Calculated properties

Formula & Space group & Theory & Result \\
\hline
tetragonal MgTi$_{2}$O$_{4}$ & I4$_{1}$/a & r2SCAN+U & volume of the unit cell 314.7 Å³; number of formula units Z 4 \\
MoFeGa & I4mm & PET-OMat-S (machine-learned potential) & unit cell volume (Z = 2) 80.46 Å³ \\
Mg2SbAs3 & Cmc21 & PBEsol & unit cell volume (24 atoms) 658.4 Å³; volume per atom 27.43 Å³ \\
rock-salt scandium phosphide & - & PBE & unit cell volume 150.1 Å³; number of atoms in the cell 8 \\
MgMoRuIr & F-43m & TPSS & cell volume (16 atoms) 236.5 Å³ \\
cubic KNaWCl$_{6}$ & F$\bar{4}$3m & WC & unit cell volume (36 atoms) 876.4 Å³ \\
triclinic In$_{3}$Bi$_{3}$Te$_{2}$Se$_{4}$ & P1 & r2SCAN & unit cell volume 389.0 Å³; number of atoms in the cell 12 \\
rock-salt zirconium nitride & Fm$\bar{3}$m & r2SCAN & conventional cell volume 96.57 Å³; number of atoms in the cell 8 \\
hexagonal SnGe & P6$_{3}$mc & GFN1-xTB (tight binding) & volume of the unit cell 113.1 Å³; number of formula units Z 2 \\
ZrHfNbN3 & P3m1 & HSE03 & unit cell volume 67.92 Å³; number of atoms in the cell 6; volume per atom 11.32 Å³ \\
tetragonal KCu$_{2}$SbSe$_{4}$ & I$\bar{4}$2m & r2SCAN+rVV10 & unit cell volume (16 atoms) 411.5 Å³; volume per atom 25.72 Å³ \\
monoclinic LuWO$_{4}$ & P2/c & PET-OMat-S (machine-learned potential) & unit-cell volume (12 atoms) 146.4 Å³; volume per atom 12.20 Å³ \\